Computed values

CuSbSe in Pnma | r2SCAN | g(E_F): 0.022 per eV per atom
Cl6FrU in R-3m | r2SCAN+U shifted to the HSE06 gap | direct absorption onset at α = 1 μm⁻¹: 3.87 eV | calculated energy difference ΔE (absorption onset minus band gap): 0.31 eV | direct absorption onset at α = 10 μm⁻¹: 4.11 eV | direct absorption coefficient at 589 nm: 0.00 per μm | ideal solar cell efficiency for a 0.5 μm thick absorber with direct absorption only: 0.1 %